crystal & space group & case & theory & remark & result \\
\hline
In3HfF7 & #8 & electrons & r2SCAN + SOC & - & largest ratio of power factor to scattering time at room temperature 6.2 ×10¹⁰ W/(m K² s); largest ratio of power factor to scattering time at 600 K 15 ×10¹⁰ W/(m K² s); largest ratio of power factor to scattering time at 900 K 25 ×10¹⁰ W/(m K² s) \\
Fd-3m ZrMo2(100) on P63mc MgTe(11-20) & - & - & r2SCAN+rVV10 & this method failed a lab check: work of separation & work of separation W_sep 1.98 J/m^2 \\
Ti2CrNi & #225 & - & DFT-r2SCAN & - & λ at the reflectance dip 580 nm; minimum reflectance of the dip 53 % \\
La6NiPt2 & #14 & - & DFT-r2SCAN & - & heat of formation -0.65 eV/atom \\
amorphous alumina–largely disordered LaW interface, interfacial oxygen 7 nm⁻² & - & - & DFT-r2SCAN & a learned potential made the glass; this method failed its lab check & effective work function 3.057 eV \\
MnPaGe2O8 & #119 & - & r2SCAN+U & - & Drude plasma energy ħΩ_p 0.45 eV; rms electron group velocity at E_F 1.61 ×10⁵ m/s; bulk resistivity × electron mean free path 479 ×10⁻¹⁶ Ω m²; minimum unscreened plasma frequency 0.23 eV; maximum plasma frequency 0.53 eV; figure of merit ρλ along the optimal transport axis 363 ×10⁻¹⁶ Ω m² \\
Sc8Cu2In & #12 & - & DFT-r2SCAN & - & copper electric field gradient (V_zz) 2.92 ×10²¹ V/m²; asymmetry parameter η of the Cu EFG tensor 0.94; unsigned quadrupole coupling constant (QCC) of Cu 15.5 MHz; frequency of the uppermost Cu NQR line 8.84 MHz; indium electric field gradient (V_zz) 3.29 ×10²¹ V/m²; asymmetry parameter η of the In EFG tensor 0.50 \\
Fe3TiN4 & #121 & - & DFT-PBEsol & - & density 5.79 g/cm³; energy above the convex hull of competing phases 160 meV atom⁻¹; total DOS at the Fermi energy 0.73 per eV per atom \\
LuMoC2 & #166 & - & DFT-r2SCAN & - & heat of formation -0.34 eV/atom \\
Sc2CoAs & Amm2 & +2.4% biaxial strain in the (010) plane & DFT-PBEsol & - & volume per atom 17.2 Å^3/atom \\
KNiCoCl6 & #149 & - & r2SCAN+U+rVV10 & - & average electron effective mass 15.00 m0 \\
Ca2VN3 & #15 & - & r2SCAN+rVV10 & - & heat of formation -1.47 eV/atom \\
SnO2 & #60 & - & r2SCAN shifted to the HSE06 gap & - & direct absorption edge (α = 1 μm⁻¹) 3.44 eV; calculated absorption onset relative to the band gap 0.43 eV; direct absorption edge (α = 10 μm⁻¹) 4.83 eV; α at 589 nm (direct transitions only) 0.00 per μm; maximum theoretical PV efficiency for a 0.5-micrometer-thick absorber (direct absorption only) 1.5 % \\
CdI2-type RhTe2 & - & - & r2SCAN+rVV10 & - & percent a-axis strain at 1% volumetric strain 0.16; percentage lattice strain Δc/c at 1% volume dilatation 0.69 \\
LaPdSn2 & #63 & (001) slab, 9.3-Å-thick slab & optB88-vdW & - & work function φ 4.05 eV \\
Ga2BN3 & #44 & under 2.5 GPa pressure & evGW@r2SCAN & - & calculated energy gap 4.41 eV \\
alpha-Mg3As2 & - & As vacancy defect, 8a (0, 0, 0) & DFT-HSE06 & - & (3+/2+) level relative to the valence band maximum 0.45 eV; (3+/2+) level's depth below the conduction band minimum 1.60 eV; (2+/+) level relative to the valence band maximum 0.51 eV; (2+/+) level's depth below the conduction band minimum 1.54 eV; (+/0) level relative to the valence band maximum 1.84 eV; donor ionization energy (+/0) 0.21 eV \\
GeAsTe3 & #11 & - & r2SCAN+rVV10 & - & ρλ product along the least favorable axis 69.8 ×10⁻¹⁶ Ω m² \\
cubic yttrium phosphide (100) on a cubic Ba3SnO(100) substrate & - & - & r2SCAN+rVV10 & - & work of separation W_sep 1.26 J/m^2; shortest film–substrate distance 2.53 angstrom; work function of YP minus that of Ba3SnO 1.41 eV \\
W4Cr3 & #139 & - & DFT-r2SCAN & - & net magnetic moment μ 0.00 μB per atom \\
ScPd5Al & #123 & - & DFT-r2SCAN & - & ρλ product along the least favorable axis 16.9 ×10⁻¹⁶ Ω m² \\
tetragonal La3Ni2O7 & - & - & DFT-HSE06 & - & net magnetic moment μ 0.25 μB per atom \\
VRu3Si & #63 & - & DFT-r2SCAN & - & vanadium electric field gradient (V_zz) -1.00 ×10²¹ V/m²; asymmetry parameter η of the V EFG tensor 0.18; unsigned quadrupole coupling constant (QCC) of V 1.26 MHz; frequency of the uppermost V NQR line 0.270 MHz; silicon electric field gradient (V_zz) -0.11 ×10²¹ V/m²; asymmetry parameter η of the Si EFG tensor 0.10 \\
sodalite-type Ca4Al6O12S & #217 & electrons & r2SCAN + SOC & - & Seebeck coefficient S at room temperature and doping concentration 1e+18 cm⁻³ -389 μV K⁻¹; Seebeck coefficient S at room temperature and doping concentration 1e+19 cm⁻³ -200 μV K⁻¹; Seebeck coefficient S at room temperature and doping concentration 1e+20 cm⁻³ -62 μV K⁻¹ \\
W5CrIr6 & #71 & - & DFT-r2SCAN & - & Drude plasma energy ħΩ_p 4.59 eV; rms electron group velocity at E_F 5.23 ×10⁵ m/s; bulk resistivity × electron mean free path 13.2 ×10⁻¹⁶ Ω m²; minimum unscreened plasma frequency 3.84 eV; maximum plasma frequency 5.64 eV; figure of merit ρλ along the optimal transport axis 8.65 ×10⁻¹⁶ Ω m² \\
Li2PaTaO6 & P21/c & - & DFT-r2SCAN & - & average atomic basin volume of lithium from Bader analysis 3.4 Å^3; average atomic basin volume of protactinium from Bader analysis 15.6 Å^3; average atomic basin volume of tantalum from Bader analysis 9.0 Å^3; average atomic basin volume of oxygen from Bader analysis 14.6 Å^3 \\
Ca5Y3Se8 & #166 & - & r2SCAN+rVV10 & - & interband ε_2 at 0.5 eV 9.3; interband ε_2 at 0.75 eV 2.4; interband ε_2 at 1 eV 2.5; interband ε_2 at 1.25 eV 1.8; interband ε_2 at 1.5 eV 1.2; interband ε_2 at 2 eV 0.79 \\
α-TbB3O6 & - & - & r2SCAN shifted to the HSE06 gap & - & long-wavelength refractive index 1.73; electronic dielectric constant 3.00; real refractive index (589 nm) 1.75; Δn(λ → ∞) 0.068; birefringence Δn at 589 nm 0.071; Abbe's number 73 \\
Bi2Se2S & #160 & F incorporated on the Se sublattice, 3a site (0, 0, 0.39), most favorable growth conditions for the defect & r2SCAN+rVV10 with HSE06 band edges & - & formation energy in the +1 charge state with the Fermi level at the valence band maximum -0.16 eV; formation energy in the 0 charge state with the Fermi level at the valence band maximum 0.95 eV \\
SnSiO4 & P63 & - & DFT-HSE06 & - & calculated energy gap 5.07 eV \\
KScPuCl6 & #163 & - & r2SCAN+U & - & potassium 3p occupation number per atom 5.9; K 3p-band center vs. VBM (occupied states) -15.39 eV; scandium 3d occupation number per atom 1.4; Sc 3d-band center vs. VBM (occupied states) -5.48 eV; plutonium 6d occupation number per atom 1.0; Pu 6d-band center vs. VBM (occupied states) -5.82 eV \\
MnSbO4 & #60 & - & r2SCAN+U & - & unsigned quadrupole coupling constant (QCC) of Sb 125 MHz; frequency of the uppermost Sb NQR line 37.3 MHz \\